At the r2SCAN+rVV10 level, Tl3Hg2Sc2F11 (C2/m) (no spin) shows a density of 6.55 g cm⁻³ and a cohesive energy E<sub>c</sub> of 4.30 eV per atom.
At the r2SCAN level, La<sub>4</sub>AsP<sub>2</sub> (I-42d, no. 122) shows a V/N of 26.9 Å3/atom.
According to r2SCAN, UTeO<sub>6</sub> (R-3, no. 148) has a calculated electronic band gap of 2.02 eV.
At the r2SCAN level, Na<sub>2</sub>CuSbS<sub>4</sub> (I-42m, no. 121) shows a calculated electronic band gap of 0.92 eV.
According to r2SCAN, gadolinium iridium silicide (GdIr<sub>2</sub>Si) (Cmcm, no. 63) (remark: the magnetic order is undecided) has a net spin moment of 0.00 μB/atom.
At the r2SCAN level, lithium magnesium aluminum oxide (LiMg<sub>2</sub>AlO<sub>4</sub>) (Cmmm, no. 65) shows a R(58.4 nm) from TDDFT of 27.7 %, a R(30.4 nm) from TDDFT of 0.67 %, an inverse absorption coefficient α⁻¹ at 58.4 nm from time-dependent density functional theory of 5.5 nm and an inverse absorption coefficient α⁻¹ at 30.4 nm from time-dependent density functional theory of 26.0 nm.
At the HSE06 level, Y2InCu3O6 (C2/m) (remark: doubtful: it includes the strain energy of another functional's geometry) shows a formation energy referenced to the R-3m phases of YCuO<sub>2</sub> and InCuO<sub>2</sub> of 21.21 meV/atom.
According to PBE, lithium calcium lead oxide (Li<sub>2</sub>CaPbO<sub>4</sub>) (I-42m, no. 121) has a formation energy of -1.83 eV per atom.
According to rev-vdW-DF2, a two-dimensional (2D) nanosheet of WSeTe (P-3m1, no. 164) (2 layers) has a cleaving energy of 0.38 J/m^2.
At the r2SCAN level, YMn4Ag3 (P4/mmm) shows a net spin moment of 0.00 μB/atom.
According to PBEsol, intermetallic BaIn<sub>2</sub>Pb<sub>2</sub> (I4/mmm, no. 139) (wavelength: 300, thickness: 10) has a smallest principal value of ħω_p of 4.18 eV, a reflectance R at λ = 300 nm of 69 %, a plasmonic FOM (−Re ε/Im ε) at 300 nm of 1.27, a L* value of 83, an a* (CIE 1976 L*a*b*) of 0.00 and a colour coordinate b* of -1.
At the PBEsol+D3 level, demicheleite-(Br) (BiSBr) (remark: doubtful) shows a reciprocal of the direction-averaged inverse hole effective mass of 1.006 mₑ.
According to r2SCAN, tetragonal rutile SnO<sub>2</sub> (temperature: 300) has a 4ph scattering rate Γ<sub>4ph</sub> normalised by the total rate for heat-carrying modes at 300 K (BTE with r2SCAN force constants) of 4 % and a phonon mean free path at 50% cumulative lattice thermal conductivity at 300 K (BTE, r2SCAN) of 80.2 nm.
At the PBEsol+DMFT at 600 K with a fixed double counting level, CoNi5Ir (P1) shows a magnetic-ion contribution to the states at the poorer edge of the DMFT gap (0 if there is no gap or a wide band sets it) of 0.0 %.
At the r2SCAN+rVV10 level, Ba2AcAu3Si3 (P63/mmc) shows a transport spin polarization (negative if minority spins dominate) of 0.0 %, a root-mean-square band velocity at E<sub>F</sub> of 5.28 10⁵ m/s, a minimum directional plasma frequency of 0.59 eV, a ρλ product of 21.8 10⁻¹⁶ Ω m², a ρ<sub>0λ</sub> along the optimal transport axis of 14.8 10⁻¹⁶ Ω m² and a resistivity–mean free path product along the least favorable axis of 421.5 10⁻¹⁶ Ω m².
At the r2SCAN level, strontium manganese rhenium oxide (Sr<sub>2</sub>MnReO<sub>6</sub>) (I4/mmm, no. 139) shows a net spin moment of 0.22 μB/atom. Experimentally, Sr2MnReO6 (double perovskite, P21/c) has a saturation moment per atom of 0.28 μB (4.2 K, at 5 T).
According to r2SCAN+U, magnesium nickel oxide (MgNi<sub>2</sub>O<sub>4</sub>) (I4<sub>1</sub>/amd, no. 141) has a density of 4.90 g cm⁻³.
According to r2SCAN+rVV10, ordered In<sub>0.5</sub>Ga<sub>0.5</sub>S (Cm, no. 8) has a formation energy of -0.69 eV per atom.
According to r2SCAN, LaIr<sub>2</sub>SiAs (P4/nmm, no. 129) has a density of 11.50 g cm⁻³, a cohesive energy E<sub>c</sub> of 6.11 eV per atom and a N(E<sub>F</sub>) of 0.434 per eV per atom.
According to the Wannier-Mott model (on r2SCAN's masses and permittivity), RbAu (Cmcm) has an effective Bohr radius of the Mott-Wannier exciton of 35.1 angstrom and a Wannier–Mott exciton Rydberg energy Ry* of 0.026 eV.
According to AM05, sodium titanium sulfide (NaTiS<sub>2</sub>) (R-3m, no. 166) has a calculated electronic band gap of 0.00 eV.
According to r2SCAN+rVV10, AlSeCl (P2<sub>1</sub>/m, no. 11) has a V/N of 26.3 Å3/atom.
At the HSE06 level, anti-Ruddlesden-Popper Ca4Sb2O (I4/mmm) shows a formation energy of -1.74 eV per atom.
According to LDA, ordered Mg<sub>0.5</sub>Zn<sub>0.5</sub>Se (P3m1, no. 156) has a minimum optical phonon frequency ω<sub>min</sub> at the Γ point (imaginary modes negative) of 52.15 cm⁻¹, a relative permittivity ε<sub>r</sub> (electronic contribution, averaged over directions) of 6.021 and an orientationally averaged refractive index in the long-wavelength limit of 2.454.